orthorhombic Sc4BiS2 in Cmcm
functional: r2SCAN
interband ε2 (3 eV): 8.3
interband ε2 (5 eV): 8.0